r²SCAN run on Ni5Sn12 [P4/mmm] finished: cell volume = 360.4 Å³, number of formula units Z = 1, volume per atom = 21.20 Å³
r²SCAN run on Ba2ScTaO6 [P4/mmm] finished: cell volume (10 atoms) = 140.2 Å³
r²SCAN run on Ti3NbAl12 [Im-3m] finished: cell volume (Z = 2) = 496.2 Å³
r²SCAN+rVV10 run on Mg9Sb2AsN3 [P-3m1] finished: cell volume (Z = 1) = 236.7 Å³
MACE-MPA-0 (machine-learned potential) run on NiAgIn2 [P2/m] finished: cell volume = 245.0 Å³, number of atoms in the cell = 12
vdW-DF2 run on In4PSb3 [P3m1] finished: cell volume = 301.1 Å³, number of formula units Z = 1
r²SCAN run on Hf3TiN4 [Pmm2] finished: cell volume = 88.55 Å³, number of formula units Z = 1
r²SCAN run on NaAl5ON5H [C2/m] finished: cell volume (52 atoms) = 548.1 Å³
r²SCAN run on Mo2Al3Si [P3_112] finished: cell volume (Z = 3) = 263.3 Å³
r²SCAN+U run on MgFeV2O8 [P-1] finished: cell volume = 142.2 Å³, number of formula units Z = 1, volume per atom = 11.85 Å³
r²SCAN run on C15 TmIr2 finished: cell volume (Z = 8) = 418.1 Å³
r²SCAN run on PdPtAs4 [P-1] finished: cell volume = 120.0 Å³, number of atoms in the cell = 6
r²SCAN run on CrSi3 [C2/m] finished: cell volume = 2176 Å³, number of formula units Z = 40
PBEsol run on SnGe2Se3 [Cm] finished: cell volume (Z = 2) = 288.2 Å³
HSE06 run on orthorhombic Lu2W3O12 finished: cell volume (68 atoms) = 1395 Å³
vdW-DF run on γ′-Ni3Al finished: cell volume (Z = 1) = 47.50 Å³